DFT results

According to HSE03+SOC, Nb$_{4}$C$_{3}$N [Cmmm] has a calculated energy gap of 0.00 eV.
At the HSE06 level, Zn$_{2}$Tl$_{3}$NaF$_{8}$ [P$\bar{3}$m1] shows a calculated energy gap of 5.07 eV.
At the r2SCAN level, AuCo$_{3}$Zr$_{8}$ [C222] shows a calculated energy gap of 0.00 eV.
According to TM, Ta$_{2}$SrBa$_{3}$O$_{9}$ [P$\bar{3}$m1] has a calculated energy gap of 3.51 eV.